DFT results

Q: What does B3LYP give for Cu16OsSi7O24 (space group Pm)?
A: The total spin moment per formula unit is 0.00 μB.

Q: What does PBEsol+SOC give for LaMnTiSn2 (space group I-4m2) (remark: doubtful; another spin order may be lower)?
A: The total spin moment per formula unit is 1.91 μB.